Computed values

With hybrid DFT (HSE06), we obtain for a pair made of an Al-site vacancy and N-site C in 2H-AlN (remark: C_N–v_Al(-4) may not be converged; C_N–v_Al can rearrange into a lower defect) a spin magnetic moment in the -4 charge state of 0 μ_B. With hybrid DFT (HSE06), we obtain for a pair made of an In-site vacancy and In-site Si in zinc-blende InP in #216 (remark: Si_In–v_In(+1) can rearrange into a lower defect; the host may rearrange around Si_In–v_In(+1); Si_In–v_In can rearrange into a lower defect; another spin is within 0.1 eV) a spin magnetic moment in the +1 charge state of 1 μ_B. Calculations on a pair made of O-site N and Zn-site Li in B4 ZnO with hybrid DFT (HSE06) (remark: the host may rearrange around Li_Zn–N_O(+2)) yield a spin magnetic moment in the +2 charge state of 2 μ_B. With hybrid DFT (HSE06), we obtain for a pair made of Si-site P and C-site Cl in 4H-SiC a spin magnetic moment in the +3 charge state of 1 μ_B, a spin magnetic moment in the +2 charge state of 0 μ_B, a spin magnetic moment in the +1 charge state of 1 μ_B, a spin magnetic moment in the 0 charge state of 0 μ_B and a spin magnetic moment in the -1 charge state of 1 μ_B.